DFT results

## Rb2CeSc2S6 [C2/m]
r²SCAN+rVV10 results
number of electrons in occupied 3p states per S atom: 4.8
VBM-referenced center of mass of the occupied S 3p partial DOS: -1.45 eV

## Al2 Pd8 Ti1 [Immm]
r2SCAN meta-GGA results
Re ε$_r$ at 633 nm wavelength: -2.2
dielectric loss factor ε″ at 633 nm wavelength: 31